Calculated properties

We ran LDA on VGeSi [F222, orthorhombic] and found that its unit cell volume is 315.6 Å³ and its number of atoms in the cell is 24.

When BaSrScGaO5 [Cc, monoclinic] is calculated with r²SCAN, the unit cell volume is 531.4 Å³ and the number of atoms in the cell is 36.

When Ba5Rh2Au [I4/mcm, tetragonal] is calculated with r²SCAN, the unit cell volume (Z = 4) is 1096 Å³ and the volume per atom is 34.26 Å³.

When NiCoSn2 [P6/mmm, hexagonal] is calculated with MACE-MPA-0 (machine-learned potential), the unit cell volume (Z = 3) is 205.2 Å³.

When TaRuCoAl [P4mm] is calculated with MACE-MPA-0 (machine-learned potential), the unit cell volume (4 atoms) is 55.97 Å³ and the volume per atom is 13.99 Å³.

When NbSn2S2Se4 [P3m1, trigonal] is calculated with rVV10, the unit cell volume (Z = 1) is 221.3 Å³ and the volume per atom is 24.59 Å³.

We ran r2SCAN+rVV10 on C7H5NSSe [P2_1/c, monoclinic] and found that its unit cell volume (Z = 4) is 713.4 Å³.

When CaMgFeH6 [F-43m, cubic] is calculated with GGA-PBEsol, the unit cell volume is 293.0 Å³ and the number of formula units Z is 4.

We ran r2SCAN+rVV10 on RbCu3Cl4 [R32, rhombohedral] and found that its unit cell volume (hexagonal axes) is 536.2 Å³ and its number of formula units Z is 3.

When FeCo3Pd2 [P3m1, trigonal] is calculated with GGA-PBEsol, the unit cell volume (12 atoms) is 145.4 Å³.

We ran r²SCAN on Sr3Fe2Nb4O11 [P4/mmm, tetragonal] and found that its unit cell volume is 257.2 Å³ and its number of atoms in the cell is 20.

We ran GGA-PBEsol on Au8Ge [I4/mmm] and found that its unit cell volume (18 atoms) is 308.2 Å³.

We ran r2SCAN+rVV10 on Mg3O2(SeO3) [P-1, triclinic] and found that its unit cell volume (72 atoms) is 797.8 Å³ and its volume per atom is 11.08 Å³.

When La3BC2Br2 [Pnma, orthorhombic] is calculated with r²SCAN, the unit cell volume is 713.6 Å³ and the number of atoms in the cell is 32.

When CsKMg2Bi2 [P4/nmm, tetragonal] is calculated with HSEsol, the unit cell volume is 419.6 Å³ and the number of formula units Z is 2.

When Hf3TiSe8 [P-4m2, tetragonal] is calculated with GGA-PBE, the unit cell volume is 280.4 Å³ and the number of formula units Z is 1.